Task: estimate the r2SCAN result for Ti5Sn2As2 in Cmce.
Answer: imaginary part of the dielectric constant due to interband transitions at 0.5 eV 81, imaginary part of the dielectric constant due to interband transitions at 0.75 eV 55, imaginary part of the dielectric constant due to interband transitions at 1 eV 39, imaginary part of the dielectric constant due to interband transitions at 1.25 eV 26, imaginary part of the dielectric constant due to interband transitions at 1.5 eV 21 and imaginary part of the dielectric constant due to interband transitions at 2 eV 15

Task: estimate the r2SCAN+rVV10 result for TlMnNpSe3 in P21/m.
Answer: n(Tl 6s) per atom summed over filled states 1.9, occupied Tl 6s band centre relative to the VBM -5.14 eV, n(Tl 6p) per atom summed over filled states 0.9, n(Mn 3d) per atom summed over filled states 5.4, occupied Mn 3d band centre relative to the VBM -3.55 eV and n(Np 6d) per atom summed over filled states 2.0

Q: What does HSE06 give for RbH2ICl8 in P-1?
A: The calculated direct gap E_g^dir is 3.22 eV, the calculated SOC-corrected band gap is 2.86 eV and the calculated direct band gap with SOC is 2.86 eV.

Task: estimate the r2SCAN result for Ag2MgSiSe3S in Cm (at T = 300 K).
Answer: κ_L,a 0.85 W m⁻¹ K⁻¹, LTC along the b-axis 0.68 W m⁻¹ K⁻¹ and lattice part of the thermal conductivity along c 0.66 W m⁻¹ K⁻¹

Task: estimate the r2SCAN result for EuPdSi in P213.
Answer: single-crystal elastic constant C11 98.4 GPa, single-crystal elastic constant C12 72.0 GPa and single-crystal elastic constant C44 31.3 GPa

Q: What does r2SCAN give for the (221) surface of Hf2TaGe2 in P4/mbm?
A: The work function is 4.06 eV.

Q: What does r2SCAN give for Ti6AgSn in P-6m2?
A: The plasma energy ħω_p is 1.32 eV, the Fermi-surface rms average of v_F is 1.46 ×10⁵ m/s, the ρλ is 44.6 ×10⁻¹⁶ Ω m², the smallest principal plasma frequency is 1.30 eV, the plasma frequency along the direction where it is highest is 1.33 eV and the resistivity × MFP along the best axis is 44.1 ×10⁻¹⁶ Ω m².

Q: What does r2SCAN give for rock-salt TiC in Fm-3m (-0.5% uniaxial strain along [110])?
A: The crystallographic density D_x is 4.903 g cm⁻³, the mean nearest-neighbour distance is 2.162 Å, the min. C–1NN distance is 2.162 Å, the d_max from C to its first coordination shell is 2.169 Å and the ⟨ε_⊥⟩ is 0.107 %.
Measurements on unstrained TiC (cubic, Fm-3m) find a density of 4.9 g/cm³.

Task: estimate the r2SCAN result for AlPO4 in P21.
Answer: single-crystal elastic constant C11 44.5 GPa, single-crystal elastic constant C12 9.9 GPa, single-crystal elastic constant C13 11.1 GPa, single-crystal elastic constant C22 53.3 GPa, single-crystal elastic constant C23 -7.1 GPa and single-crystal elastic constant C33 39.2 GPa

Task: estimate the r2SCAN shifted to the HSE06 gap result for FrAgF5 in Immm.
Answer: optical dielectric constant 17.7, long-wavelength birefringence 4.961, birefringence Δn at 589 nm 1.763, photon energy at which the direct absorption coefficient reaches 1 μm⁻¹ 1.43 eV and calculated absorption onset energy minus bandgap 0.07 eV

Task: estimate the r2SCAN+rVV10 result for AgSn2Sb2 in C2/m.
Answer: mean Bader charge on silver atoms 0.02 e, mean Bader charge on tin atoms 0.26 e and mean Bader charge on antimony atoms -0.27 e

Q: What does r2SCAN+rVV10 give for TiTaF in Cm?
A: The imaginary part of the dielectric constant due to interband transitions at 3 eV is 11 and the imaginary part of the dielectric constant due to interband transitions at 5 eV is 8.0.